First-principles data

Ca₂SiS₄ (space group No. 227) | r2SCAN | net magnetic moment 0.00 μB per formula unit
Hg₃S₂F₂ (space group No. 199) | r2SCAN | net magnetic moment 0.00 μB per formula unit
Sr₂(CN₂)F₂ (space group No. 164) | HSE06 | net magnetic moment 0.00 μB per formula unit
ScIrS₃ (space group No. 148) | r2SCAN+rVV10 | net magnetic moment 0.00 μB per formula unit